First-principles data

Within r2SCAN, rhombohedral HgBaF₆ (R3̄m, No. 166) is found to have a conduction-band effective mass of 12.00 mₑ.
orthorhombic ZnYKSe₃ (Cmcm, No. 63) was studied in r²SCAN+rVV10, where its conduction-band effective mass equals 0.60 mₑ.